First-principles data

CaCuScSe₃ (No. 11) by DFT-HSE06 → calculated minimum direct band gap 1.26 eV, bandgap calculated with spin–orbit coupling (SOC) 1.22 eV